DFT results

BaCr2H6 (Cmmm) | r2SCAN meta-GGA | total magnetic moment per formula unit 0.00 μB
NiPbC<sub>2</sub>O<sub>6</sub> (#166) | PBEsol+U (remark: another spin order may be lower) | magnetic moment 2.0 μB/formula unit
Zn<sub>3</sub>Ca<sub>2</sub>Ge (#191) | r2SCAN meta-GGA | total spin moment per formula unit 0.00 μB
Al<sub>3</sub>Cu<sub>2</sub>Mn<sub>2</sub> (#65) | r2SCAN meta-GGA | total magnetic moment 0.00 μB/formula unit
Fe3Co3IrIn (Pmmm) | r2SCAN meta-GGA (remark: another spin order may be lower) | magnetic moment 14.84 μB per formula unit
Sc<sub>2</sub>Sr<sub>3</sub>N<sub>4</sub> (#15) | r2SCAN meta-GGA | total spin moment per formula unit 0.00 μB
Ti3Fe4Ge2Si2 (Immm) | r2SCAN meta-GGA | magnetic moment per formula unit 7.60 μB
CdMg<sub>5</sub>S<sub>6</sub> (#12) | HSE06 hybrid DFT | total spin moment per formula unit 0.00 μB
TaAg<sub>3</sub>S<sub>4</sub> (#62) | r2SCAN+rVV10 | net magnetic moment 0.00 μB per formula unit
In<sub>2</sub>Ag<sub>4</sub>Sm (#139) | r2SCAN meta-GGA (remark: 4f moments left out) | magnetic moment per formula unit 0.00 μB
cubic spinel Cr<sub>2</sub>CdO<sub>4</sub> | PBE0 (remark: in its own antiferromagnetic order) | magnetic moment 0.00 μB per formula unit
PtNb<sub>2</sub>V (#131) | DFT (PBEsol) | magnetic moment 0.29 μB/formula unit
KInZr2Te4 (R-3m) | r2SCAN meta-GGA (remark: the magnetic order is undecided) | total magnetic moment 1.18 μB per formula unit
In<sub>4</sub>Y<sub>3</sub> (#148) | r2SCAN meta-GGA | net magnetic moment 0.00 μB per formula unit
VO<sub>2</sub> (#141) | DFT (PBEsol) (remark: another spin order may be lower) | total magnetic moment 0.98 μB per formula unit
TaScC<sub>2</sub> (#141) | r2SCAN meta-GGA | total magnetic moment 0.00 μB per formula unit
BeIr<sub>2</sub>LuB (#123) | r2SCAN meta-GGA | magnetic moment per formula unit 0.00 μB
Cu<sub>3</sub>FeF<sub>7</sub> (#65) | r2SCAN meta-GGA (remark: doubtful: the cells may be in different spin or electronic states, so their differences needn't come from the stated change; another spin order may be lower) | magnetic moment 6.00 μB per formula unit
CrOI (#59) | DFT (PBE) | magnetic moment 0.00 μB/formula unit
SrCu4F12 (C2/m) | r2SCAN+U | magnetic moment 0.00 μB/formula unit
Hg<sub>4</sub>MgS<sub>5</sub> (#119) | r2SCAN+rVV10 | total spin moment per formula unit 0.00 μB
MoSrN<sub>2</sub> (#194) | DFT (PBE) | magnetic moment per formula unit 0.00 μB
TaTi<sub>3</sub>O<sub>8</sub> (#10) | DFT (PBE) (remark: another spin order may be lower) | net moment 0.87 μB/formula unit
Ga<sub>15</sub>Zn<sub>8</sub>SbO<sub>32</sub> (#166) | r2SCANh | magnetic moment 0.00 μB/formula unit
FeAs (#109) | PBEsol+SOC (remark: another spin order may be lower) | total magnetic moment 1.70 μB/formula unit
SbSF (Pmc21) | r2SCAN+D4 | net moment 0.00 μB per formula unit
colquiriite-type VCaLiF<sub>6</sub> | LDA (VWN) | total spin moment 2.00 μB per formula unit
CuAlSi2N4 (I-4) | r2SCAN meta-GGA | magnetic moment 0.00 μB per formula unit
PdTe (R-3m) | r2SCAN+rVV10 | net moment 0.00 μB/formula unit
NiCo<sub>3</sub>Zr<sub>2</sub> (#166) | r2SCAN meta-GGA | net magnetic moment 3.32 μB per formula unit
Au<sub>4</sub>Ag<sub>2</sub>Ra (#12) | r2SCAN meta-GGA | total spin moment 0.00 μB per formula unit
AuBe<sub>8</sub>Ag<sub>15</sub>Ge<sub>8</sub>O<sub>32</sub> (#82) | HSE06 hybrid DFT | net moment 0.00 μB per formula unit